First-principles data

Within GFN1-xTB (tight binding), Sn2Ge5C (Cmm2) is found to have a cell volume V of 354.9 Å³ and a number of formula units Z of 2.

hexagonal-diamond Ge (#194) was studied in DFT-r2SCAN, where its cell volume V (4 atoms) equals 91.52 Å³.

WC-type MoN (P-6m2) was studied in AM05, where its cell volume V equals 19.71 Å³, its number of formula units Z equals 1 and its volume per atom equals 9.857 Å³.

Within DFT-r2SCAN, HgNi$_{3}$CsSe$_{2}$ (#166) is found to have a cell volume V (hexagonal axes, Z = 3) of 535.1 Å³.

Within DFT-HSE06, tetragonal YLiF$_{4}$ is found to have a cell volume V of 287.8 Å³, a number of formula units Z of 4 and a volume per atom of 11.99 Å³.

Ga4B3N6As (R3m) was studied in PET-OMat-S (machine-learned potential), where its cell volume V (hexagonal axes) equals 436.8 Å³ and its number of formula units Z equals 3.

AlMg$_{3}$Si$_{8}$ (#166) was studied in PET-OMat-S (machine-learned potential), where its cell volume V (hexagonal axes) equals 688.8 Å³, its number of atoms in the cell equals 36 and its volume per atom equals 19.13 Å³.

Within WC, A15 OsMo$_{3}$ is found to have a cell volume V (8 atoms) of 121.2 Å³.

gamma-VH$_{2}$ was studied in DFT-PBE, where its cell volume V (Z = 4) equals 74.76 Å³ and its volume per atom equals 6.230 Å³.

Zr$_{3}$O$_{2}$ (#38) was studied in DFT-PBEsol, where its cell volume V equals 147.6 Å³, its number of atoms in the cell equals 10 and its volume per atom equals 14.76 Å³.

Within r2SCAN+rVV10, ScGe$_{2}$SbSe$_{5}$ (#156) is found to have a cell volume V (9 atoms) of 224.6 Å³.

Within DFT-r2SCAN, Cs$_{2}$TeOF$_{4}$ (#63) is found to have a cell volume V of 700.8 Å³, a number of atoms in the cell of 32 and a volume per atom of 21.90 Å³.

Al4P3Sb (Amm2) was studied in MACE-MPA-0 (machine-learned potential), where its cell volume V equals 361.1 Å³, its number of atoms in the cell equals 16 and its volume per atom equals 22.57 Å³.

Within MACE-MPA-0 (machine-learned potential), TlThTe$_{2}$Br (#11) is found to have a cell volume V of 419.8 Å³ and a number of formula units Z of 2.

Within r2SCAN+rVV10, AuAlSe2 (I-42m) is found to have a cell volume V of 405.9 Å³ and a number of atoms in the cell of 16.

Within DFT-r2SCAN, InP (#205) is found to have a cell volume V of 377.3 Å³ and a number of formula units Z of 8.

Within DFT-PBEsol, Fe$_{4}$Ga$_{4}$N (#139) is found to have a cell volume V (18 atoms) of 212.7 Å³.

Mg2Ag4SiGeTe8 (C2) was studied in DFT (LDA), where its cell volume V equals 957.2 Å³ and its number of atoms in the cell equals 32.

Cu$_{3}$Hg$_{2}$Zn (#164) was studied in PET-OMat-S (machine-learned potential), where its cell volume V equals 93.37 Å³ and its number of formula units Z equals 1.

Within r2SCAN+D3, GaCl (#225) is found to have a cell volume V (Z = 4) of 230.7 Å³ and a volume per atom of 28.84 Å³.

MoHf$_{3}$N$_{2}$ (#5) was studied in PET-OMAD-S (machine-learned potential), where its cell volume V equals 171.2 Å³, its number of atoms in the cell equals 12 and its volume per atom equals 14.27 Å³.

AgZn$_{3}$ (#65) was studied in DFT-r2SCAN, where its cell volume V (8 atoms) equals 119.0 Å³ and its volume per atom equals 14.87 Å³.

Within DFT-r2SCAN, InGa6P7 (R3m) is found to have a cell volume V (hexagonal axes) of 881.8 Å³, a number of formula units Z of 3 and a volume per atom of 20.99 Å³.

AgCdGaTe3 (C2221) was studied in DFT-HSE06, where its cell volume V equals 775.9 Å³ and its number of atoms in the cell equals 24.

Ir2P (Fm-3m) was studied in PET-OMat-S (machine-learned potential), where its cell volume V equals 174.7 Å³ and its number of formula units Z equals 4.

Within DFT-r2SCAN, V$_{5}$As$_{4}$ (#87) is found to have a cell volume V (Z = 2) of 278.1 Å³.

HfLiNO (#59) was studied in MACE-MPA-0+D3(BJ) (machine-learned potential), where its cell volume V (Z = 2) equals 83.61 Å³.

Al4PBiSb2 (P-4m2) was studied in r2SCAN0, where its cell volume V equals 216.6 Å³, its number of atoms in the cell equals 8 and its volume per atom equals 27.08 Å³.

MoNb$_{8}$ (#139) was studied in DFT-r2SCAN, where its cell volume V (18 atoms) equals 319.1 Å³.

Within DFT-PBEsol, rock-salt SrTe is found to have a cell volume V of 289.4 Å³, a number of atoms in the cell of 8 and a volume per atom of 36.17 Å³.

MoFe$_{2}$Te$_{6}$ (#12) was studied in r2SCAN+rVV10, where its cell volume V equals 426.3 Å³ and its number of atoms in the cell equals 18.

Within DFT-PBEsol, Lu2Pt8GaSb (R3m) is found to have a cell volume V (hexagonal axes, 36 atoms) of 634.1 Å³.